Computed values

Q: What does r2SCAN with HSE06 band edges give for a Ta vacancy defect in wolframite-type InTaO4 (remark: further charges may be stable)?
A: The zero-phonon energy for hole capture at a centre of charge -2 is 2.83 eV, the reorganisation energy λ for hole capture by a centre of charge -2 is 1.09 eV, the avg. phonon energy (h⁺ capture at q = -2) is 71 meV, the lower bound on the HR factor for hole capture at charge -2 is 15.3, the classical hole capture barrier from the configuration coordinate diagram (initial charge -2) is 0.69 eV and the luminescence peak if a centre of charge -2 captures a hole radiatively is 1.74 eV.

Task: estimate the r2SCAN with HSE06 band edges result for K at the Ba position in Ba3Al4O9 [P-1, No. 2] (Wyckoff position 2i (0.3, 0.22, 0.46)) (remark: further charges may be stable).
Answer: zero-phonon line energy E_ZPL for capture of an electron by the defect with charge 0 3.76 eV, relaxation energy for electron capture in charge state 0 1.14 eV, mean energy of the phonons coupled to electron capture by a center of charge 0 57 meV, lower-bound Huang-Rhys factor for capture of an electron by the defect with charge 0 20.2, classical barrier height Eb for radiationless electron capture at defect charge 0 1.50 eV and emission peak energy for radiative electron capture in charge state 0 2.62 eV

Task: estimate the r2SCAN with HSE06 band edges result for Co at the Mo position in Y2Mo3O12 [Pba2, No. 32] (4c lattice site at (0.2, 0.51, 0.09) in reduced coordinates) (remark: further charges may be stable).
Answer: zero-phonon energy for hole capture at a centre of charge -2 3.07 eV, reorganisation energy λ for hole capture by a centre of charge -2 1.02 eV, avg. phonon energy (h⁺ capture at q = -2) 71 meV, lower bound on the HR factor for hole capture at charge -2 14.4, classical hole capture barrier from the configuration coordinate diagram (initial charge -2) 1.03 eV and luminescence peak if a centre of charge -2 captures a hole radiatively 2.05 eV

Q: What does r2SCAN+rVV10 with HSE06 band edges give for vanadium at the Sc position in ScInS3 [Cmc21, No. 36]?
A: The zero-phonon energy for hole capture at a centre of charge -1 is 1.46 eV, the reorganisation energy λ for hole capture by a centre of charge -1 is 0.27 eV, the avg. phonon energy (h⁺ capture at q = -1) is 35 meV, the lower bound on the HR factor for hole capture at charge -1 is 7.7, the classical hole capture barrier from the configuration coordinate diagram (initial charge -1) is 1.32 eV and the luminescence peak if a centre of charge -1 captures a hole radiatively is 1.19 eV.

Q: What does r2SCAN+rVV10 with HSE06 band edges give for a S-on-Ge antisite defect in GeSeS [P21/c, No. 14] (remark: further charges may be stable)?
A: The zero-phonon line energy E_ZPL for capture of an electron by the defect with charge +1 is 1.86 eV, the relaxation energy for electron capture in charge state +1 is 0.92 eV, the emission peak energy for radiative electron capture in charge state +1 is 0.93 eV and the luminescence band width at room temperature for capture of an electron by the defect with charge +1 is 0.52 eV.

Task: estimate the r2SCAN with HSE06 band edges result for C at the O position in Ba4Sb6O19 [I23, No. 197] (frac. coords [0.02, 0.29, 0.66], Wyckoff symbol 24f).
Answer: zero-phonon energy for hole capture at a centre of charge +1 1.44 eV

Task: estimate the r2SCAN with HSE06 band edges result for F at the Se position in CaMgSe2 [R-3m, No. 166].
Answer: zero-phonon energy for hole capture at a centre of charge 0 3.09 eV, reorganisation energy λ for hole capture by a centre of charge 0 0.86 eV, avg. phonon energy (h⁺ capture at q = 0) 28 meV, lower bound on the HR factor for hole capture at charge 0 30.6, classical hole capture barrier from the configuration coordinate diagram (initial charge 0) 1.43 eV and luminescence peak if a centre of charge 0 captures a hole radiatively 2.22 eV

Q: What does r2SCAN with HSE06 band edges give for a Se vacancy defect in CuZn2AlSe4 [I-42m, No. 121]?
A: The zero-phonon energy for hole capture at a centre of charge -1 is 1.76 eV, the reorganisation energy λ for hole capture by a centre of charge -1 is 0.41 eV, the avg. phonon energy (h⁺ capture at q = -1) is 19 meV, the lower bound on the HR factor for hole capture at charge -1 is 21.2, the classical hole capture barrier from the configuration coordinate diagram (initial charge -1) is 1.12 eV and the luminescence peak if a centre of charge -1 captures a hole radiatively is 1.35 eV.

Task: estimate the r2SCAN with HSE06 band edges result for a Be vacancy defect in chalcopyrite BeSnAs2.
Answer: zero-phonon line energy E_ZPL for capture of an electron by the defect with charge -1 0.76 eV, relaxation energy for electron capture in charge state -1 0.18 eV, mean energy of the phonons coupled to electron capture by a center of charge -1 33 meV, lower-bound Huang-Rhys factor for capture of an electron by the defect with charge -1 5.3, classical barrier height Eb for radiationless electron capture at defect charge -1 0.49 eV and emission peak energy for radiative electron capture in charge state -1 0.58 eV

Task: estimate the r2SCAN with HSE06 band edges result for V on Be's site in Be2Si2AsP3 [C2] (remark: further charges may be stable).
Answer: zero-phonon energy for hole capture at a centre of charge 0 1.21 eV, reorganisation energy λ for hole capture by a centre of charge 0 0.17 eV, avg. phonon energy (h⁺ capture at q = 0) 35 meV, lower bound on the HR factor for hole capture at charge 0 4.8, classical hole capture barrier from the configuration coordinate diagram (initial charge 0) 1.59 eV and luminescence peak if a centre of charge 0 captures a hole radiatively 1.04 eV

Q: What does r2SCAN with HSE06 band edges give for Cl at the O position in wolframite-type MgMoO4 [P2/c, No. 13] (Wyckoff position 4g (0.28, 0.39, 0.06)) (remark: further charges may be stable)?
A: The zero-phonon energy for hole capture at a centre of charge 0 is 3.05 eV, the reorganisation energy λ for hole capture by a centre of charge 0 is 0.77 eV, the avg. phonon energy (h⁺ capture at q = 0) is 81 meV, the lower bound on the HR factor for hole capture at charge 0 is 9.6, the classical hole capture barrier from the configuration coordinate diagram (initial charge 0) is 1.67 eV and the luminescence peak if a centre of charge 0 captures a hole radiatively is 2.27 eV.

Task: estimate the r2SCAN with HSE06 band edges result for Si at the N position in Sr2(CN2)Cl2 [C2/m, No. 12] (remark: further charges may be stable).
Answer: zero-phonon line energy E_ZPL for capture of an electron by the defect with charge 0 2.05 eV, relaxation energy for electron capture in charge state 0 0.73 eV, mean energy of the phonons coupled to electron capture by a center of charge 0 71 meV, classical barrier height Eb for radiationless electron capture at defect charge 0 0.59 eV, emission peak energy for radiative electron capture in charge state 0 1.32 eV and luminescence band width at room temperature for capture of an electron by the defect with charge 0 0.57 eV

Q: What does r2SCAN with HSE06 band edges give for V on Hf's site in Ca2HfZrO6 [P21/c]?
A: The zero-phonon line energy E_ZPL for capture of an electron by the defect with charge +1 is 3.10 eV, the relaxation energy for electron capture in charge state +1 is 0.91 eV, the mean energy of the phonons coupled to electron capture by a center of charge +1 is 80 meV, the lower-bound Huang-Rhys factor for capture of an electron by the defect with charge +1 is 11.3, the classical barrier height Eb for radiationless electron capture at defect charge +1 is 1.33 eV and the emission peak energy for radiative electron capture in charge state +1 is 2.19 eV.

Q: What does r2SCAN+rVV10 with HSE06 band edges give for Sn at the As position in As2SeS2 [P21/c, No. 14] (on the 4e position, fractional coordinates 0.29, 0.67, 0.98)?
A: The zero-phonon line energy E_ZPL for capture of an electron by the defect with charge 0 is 1.04 eV, the relaxation energy for electron capture in charge state 0 is 0.25 eV, the mean energy of the phonons coupled to electron capture by a center of charge 0 is 28 meV, the lower-bound Huang-Rhys factor for capture of an electron by the defect with charge 0 is 8.9, the classical barrier height Eb for radiationless electron capture at defect charge 0 is 0.64 eV and the emission peak energy for radiative electron capture in charge state 0 is 0.79 eV.

Task: estimate the r2SCAN+rVV10 with HSE06 band edges result for Ni at the In position in In2AsP [I-42d, No. 122].
Answer: zero-phonon energy for hole capture at a centre of charge -1 0.47 eV, reorganisation energy λ for hole capture by a centre of charge -1 0.15 eV, avg. phonon energy (h⁺ capture at q = -1) 20 meV, lower bound on the HR factor for hole capture at charge -1 7.6, classical hole capture barrier from the configuration coordinate diagram (initial charge -1) 0.17 eV and luminescence peak if a centre of charge -1 captures a hole radiatively 0.32 eV

Task: estimate the r2SCAN with HSE06 band edges result for interstitial Li in NaBH4 [P42/nmc, No. 137] (remark: further charges may be stable).
Answer: zero-phonon energy for hole capture at a centre of charge 0 6.33 eV, reorganisation energy λ for hole capture by a centre of charge 0 1.44 eV, avg. phonon energy (h⁺ capture at q = 0) 51 meV, lower bound on the HR factor for hole capture at charge 0 28.1, classical hole capture barrier from the configuration coordinate diagram (initial charge 0) 4.16 eV and luminescence peak if a centre of charge 0 captures a hole radiatively 4.89 eV

Task: estimate the r2SCAN+rVV10 with HSE06 band edges result for P at the Se position in GeAsSe [Pnna, No. 52].
Answer: zero-phonon line energy E_ZPL for capture of an electron by the defect with charge 0 1.20 eV, relaxation energy for electron capture in charge state 0 0.18 eV, mean energy of the phonons coupled to electron capture by a center of charge 0 26 meV, lower-bound Huang-Rhys factor for capture of an electron by the defect with charge 0 7.1 and classical barrier height Eb for radiationless electron capture at defect charge 0 1.41 eV

Q: What does r2SCAN with HSE06 band edges give for Cl at the O position in HfZr3O8 [P1, No. 1] (position 1a, x/a = 0.34, y/b = 0.36, z/c = 0.4)?
A: The zero-phonon energy for hole capture at a centre of charge 0 is 4.76 eV, the reorganisation energy λ for hole capture by a centre of charge 0 is 0.68 eV, the avg. phonon energy (h⁺ capture at q = 0) is 69 meV, the lower bound on the HR factor for hole capture at charge 0 is 9.8, the classical hole capture barrier from the configuration coordinate diagram (initial charge 0) is 6.13 eV and the luminescence peak if a centre of charge 0 captures a hole radiatively is 4.08 eV.

Task: estimate the r2SCAN with HSE06 band edges result for Fe at the Zn position in NaZnP [P4/nmm, No. 129].
Answer: zero-phonon energy for hole capture at a centre of charge -1 1.22 eV, reorganisation energy λ for hole capture by a centre of charge -1 0.33 eV, avg. phonon energy (h⁺ capture at q = -1) 30 meV, lower bound on the HR factor for hole capture at charge -1 11.1, classical hole capture barrier from the configuration coordinate diagram (initial charge -1) 0.60 eV and luminescence peak if a centre of charge -1 captures a hole radiatively 0.89 eV

Task: estimate the r2SCAN with HSE06 band edges result for H at the O position in ZrO2 [Pca21, No. 29] (position 4a, x/a = 0.13, y/b = 0.43, z/c = 0.36) (remark: further charges may be stable).
Answer: zero-phonon energy for hole capture at a centre of charge 0 4.74 eV, reorganisation energy λ for hole capture by a centre of charge 0 0.80 eV, avg. phonon energy (h⁺ capture at q = 0) 65 meV, lower bound on the HR factor for hole capture at charge 0 12.4, classical hole capture barrier from the configuration coordinate diagram (initial charge 0) 4.84 eV and luminescence peak if a centre of charge 0 captures a hole radiatively 3.94 eV

Q: What does r2SCAN with HSE06 band edges give for F at the O position in LuNbO4 [P2/c, No. 13] (Wyckoff position 4g (0.25, 0.07, 0.59)) (remark: further charges may be stable)?
A: The zero-phonon energy for hole capture at a centre of charge 0 is 3.95 eV, the reorganisation energy λ for hole capture by a centre of charge 0 is 0.76 eV, the avg. phonon energy (h⁺ capture at q = 0) is 76 meV, the lower bound on the HR factor for hole capture at charge 0 is 10.0 and the luminescence peak if a centre of charge 0 captures a hole radiatively is 3.18 eV.

Task: estimate the r2SCAN with HSE06 band edges result for Co at the Zn position in LiNbO3-type ZnTiO3 (remark: further charges may be stable).
Answer: zero-phonon line energy E_ZPL for capture of an electron by the defect with charge +2 3.44 eV, relaxation energy for electron capture in charge state +2 0.59 eV, mean energy of the phonons coupled to electron capture by a center of charge +2 75 meV, lower-bound Huang-Rhys factor for capture of an electron by the defect with charge +2 7.8 and emission peak energy for radiative electron capture in charge state +2 2.85 eV

Q: What does r2SCAN+rVV10 with HSE06 band edges give for an O-on-F antisite defect in PtOF2 [Pca21, No. 29] (position 4a, x/a = 0.16, y/b = 0.73, z/c = 0.17) (remark: further charges may be stable)?
A: The zero-phonon energy for hole capture at a centre of charge -1 is 1.93 eV, the reorganisation energy λ for hole capture by a centre of charge -1 is 0.17 eV, the avg. phonon energy (h⁺ capture at q = -1) is 48 meV, the lower bound on the HR factor for hole capture at charge -1 is 3.6, the classical hole capture barrier from the configuration coordinate diagram (initial charge -1) is 4.46 eV and the luminescence peak if a centre of charge -1 captures a hole radiatively is 1.75 eV.

Q: What does r2SCAN with HSE06 band edges give for an O vacancy defect in huanzalaite (MgWO4) (Wyckoff position 4g (0.28, 0.39, 0.06)) (remark: further charges may be stable)?
A: The zero-phonon energy for hole capture at a centre of charge +1 is 3.12 eV, the reorganisation energy λ for hole capture by a centre of charge +1 is 1.20 eV, the avg. phonon energy (h⁺ capture at q = +1) is 57 meV, the lower bound on the HR factor for hole capture at charge +1 is 21.0, the classical hole capture barrier from the configuration coordinate diagram (initial charge +1) is 0.77 eV and the luminescence peak if a centre of charge +1 captures a hole radiatively is 1.92 eV.